Calculated properties

We ran DFT-r2SCAN on Hf3Mn2Ag [P4/mmm, tetragonal] and found that its formation energy is 0.0 eV/atom.

When Sn2SiGe2 [C2/m, monoclinic] is calculated with OFR2 (remark: doubtful: it includes the strain energy of another functional's geometry), the formation energy is 0.2 eV/atom.

We ran DFT-r2SCAN on Co18Ag20Ge3 [P-3] and found that its formation energy is 0.1 eV/atom.

When VCr2C2 [Cmc21] is calculated with DFT-r2SCAN, the formation energy is -0.2 eV/atom.

We ran DFT-r2SCAN on La2IrPdP2 [P-6m2] and found that its formation energy is -1.4 eV/atom.

We ran DFT-r2SCAN on YbIrF6 [Fm-3m, cubic] and found that its formation energy is -2.8 eV/atom.

We ran r2SCAN+rVV10 on Rb3La2InS6 [C2/m] and found that its formation energy is -1.8 eV/atom.

We ran r2SCANh on La8PtUTa6O32 [P1, triclinic] and found that its formation energy is -3.4 eV/atom.

We ran DFT-HSE06 on AgMnSi [P4/nmm, tetragonal] (remark: doubtful) and found that its formation energy is 0.2 eV/atom.

We ran DFT-r2SCAN on Ni3Zn2Ge [P-3m1, trigonal] and found that its formation energy is -0.2 eV/atom.

We ran r2SCAN+rVV10 on BaAmCl6 [R-3, rhombohedral] and found that its formation energy is -2.3 eV/atom.

We ran LAK on HfZrNbSe6 [P3m1] (remark: doubtful: it includes the strain energy of another functional's geometry) and found that its formation energy is -0.7 eV/atom.

When MnAlO3 [Pnma, orthorhombic] is calculated with DFT-HSE06, the formation energy is -2.5 eV/atom.

When Mg4Rh3Cu [R-3m] is calculated with DFT-r2SCAN, the formation energy is -0.4 eV/atom.

We ran DFT-r2SCAN on La2RuZn4 [P4/nmm, tetragonal] and found that its formation energy is -0.4 eV/atom.

We ran r2SCAN+rVV10 on GeSbSe4 [R-3m, rhombohedral] and found that its formation energy is -0.1 eV/atom.

When TiOCl (Pmmn) is measured, the formation enthalpy is -761.5 kJ/mol (FeOCl type, 298 K). We ran revPBE on TiOCl [Pmmn, orthorhombic] (remark: it relaxed far from the starting structure) and found that its formation energy is -2.2 eV/atom.

We ran DFT (LDA) on La3Zn [P4/mmm, tetragonal] (remark: doubtful: it includes the strain energy of another functional's geometry) and found that its formation energy is -0.1 eV/atom.

When Li4BaBi2 [R-3m, rhombohedral] is calculated with DFT (LDA) (remark: doubtful: it includes the strain energy of another functional's geometry), the formation energy is -0.7 eV/atom.

We ran r2SCAN+rVV10 on C16H28N2O5 [P1, triclinic] and found that its formation energy is -0.3 eV/atom.

When Ga2BP2As [I-4m2, tetragonal] is calculated with PET-OMat-S (machine-learned potential), the formation energy is -0.2 eV/atom.

When Th3P4-type La3Te4 is calculated with vdW-DF3-opt2, the formation energy is -1.6 eV/atom.

When NiPd2Sn4 [Cm, monoclinic] is calculated with DFT-r2SCAN, the formation energy is -0.3 eV/atom.

When AlBNP [Pmc21, orthorhombic] is calculated with RPA@r2SCAN, the formation energy is -0.7 eV/atom.